{"formula": "Pb2FeTaO6", "sg": "Pmm2", "xc": "DFT-PBEsol", "remark": "not the ground state", "total magnetic moment [μB per formula unit]": 4.33}
{"formula": "WTa7Si16", "sg": "I4/mmm", "xc": "DFT-r2SCAN", "magnetic moment per formula unit [μB]": 0.00}
{"formula": "C8H11ClCuN2O3S", "sg": "P-1", "xc": "r²SCAN+rVV10", "total spin moment [μB per formula unit]": 1.00}
{"formula": "TiMg2S4", "sg": "Cmmm", "xc": "DFT-r2SCAN", "total spin moment [μB per formula unit]": 0.00}